[DFT (r2SCAN)] cubic Ni3Cu in Pm-3m: volume = 10.7 Å³/atom
[DFT (r2SCAN)] cubic Sc5Mg3Rh2Cd2 in F-43m: volume = 21.2 Å³/atom